Computed values

NpCo2GeC in Cmcm, 237Np Mössbauer spectrum by r2SCAN meta-GGA => Np Mössbauer isomer shift with respect to NpAl2 7 mm/s
rhombohedral TlCd2NpO6 in R3, no. 146, 237Np Mössbauer spectrum by r2SCAN meta-GGA => Np Mössbauer isomer shift with respect to NpAl2 -79 mm/s